[r2SCAN+SOC] Ag2MgSnSe4 (I-42m), conduction-band electrons (remark: The undoped crystal's own electrons and holes change the coefficient by 10 μV/K or more up to 10¹⁸ per cm³ at 600 K and up to 10¹⁹ at 900 K, and the second set's often at heavier doping and lower temperature too. Those values hang on the gap, and on giving electrons and holes the same relaxation time. r2SCAN usually makes a gap too narrow. HSE06 gives these bands a gap of 0.97 eV): highest power factor over relaxation time (with a coefficient of at least 100 microvolt per K, 900 K) = 6.7 ×10¹⁰ W/(m K² s)
[r2SCAN] CuAu4Zn4 (I4/mmm): reflectance (450 nm) = 63 %, reflectance (550 nm) = 74 %, reflectance (633 nm) = 78 %, reflectance (650 nm) = 79 %
[HSE06] Cr2RhN (P-6m2), neutral V_N, 36-atom simulation cell, with respect to the elemental phases (remark: doubtful: it includes the strain energy of another functional's geometry): defect formation energy = 3.04 eV
[r2SCAN] SrRu2Ga3 (P6/mmm), with the lattice vectors of CaRu2Ga3: resistivity from phonons at 300 K (in the basal plane) = 78.41 μΩ cm, resistivity from phonons at 300 K (along c) = 19.42 μΩ cm, electron-phonon coupling constant λ = 0.372, electrons' mean free path at 300 K = 4.993 nm
[r2SCAN] CaMgCuGe2 (I-4m2): unscreened plasma energy of free electrons = 4.52 eV, least unscreened plasma energy over polarisations = 3.95 eV, lowest plasmon = 14.14 eV, sunlight absorbed by an opaque piece = 51 %, daylight through a 10 nm film = 29 %, width of hyperbolic range = 0.25 eV
[r2SCAN+U] V6F13 (P-1): effective density of valence states at 300 K = 7.4e+20 per cm³, distance to the next valence band of its spin = 0.00 eV, distance to the valence top of the other spin = 0.24 eV
[r2SCAN+rVV10] BL Nb2GeTe4 (remark: this method failed a lab check: work of separation): work of separation = 0.315 J/m²
[r2SCAN] AgCu2AsS4 (I-42m), (110) surface, ending in AgAsS2 over S, from the bulk band edges: surface ionization energy = 5.70 eV
[r2SCAN+SOC] LiErS2 (R-3m), conduction-band electrons: Seebeck coefficient at 600 K (doping 1e+18 per cm³) = -606 μV/K, Seebeck coefficient at 600 K (doping 1e+19 per cm³) = -408 μV/K, Seebeck coefficient at 600 K (doping 1e+20 per cm³) = -217 μV/K, Seebeck coefficient at 600 K (doping 1e+21 per cm³) = -72 μV/K
[PET-OMAD-S+D3(BJ) (machine-learned potential)] RbKO (P4_2/mmc): elastic constant C44 = 2.28 GPa, Poisson's ratio (Hill average) = 0.379
[HSE06+D3] B1 BaPo: energy of formation = -1.84 eV/atom
[LDA] Li2MgSnS4 (I-4): mean electron mass = 0.38 m_e
[r2SCAN] BaMg2Zn2Ge2 (R-3m): shear modulus = 26.8 GPa, Young's modulus = 68.1 GPa, Poisson ratio = 0.27, density = 5.03 g/cm³, hydrostatic bulk modulus = 49.3 GPa, universal anisotropy index = 1.9
[r2SCAN] LaMgZn (Pmma): plasma frequency = 4.07 eV, rms Fermi velocity = 4.73 ×10⁵ m/s, resistivity times mean free path = 14.6 ×10⁻¹⁶ Ω m², lowest plasma frequency = 3.17 eV, highest plasma frequency = 5.39 eV, resistivity times mean free path along best axis = 8.59 ×10⁻¹⁶ Ω m²
[r2SCAN+rVV10] RhCo2Ag (P3m1), Zn_Co (next to 9 Co and 3 Rh), 1 out of 18: spin polarisation near the Fermi level = -47.51 %, net spin moment of the cell = 38.49 μB, largest spin moment on one atom = 2.158 μB
[HISS] TaAu3 (P4/mmm): density of states within about 0.2 eV of the Fermi level = 0.418 states/eV per atom, mean Fermi velocity = 8.054 10⁵ m/s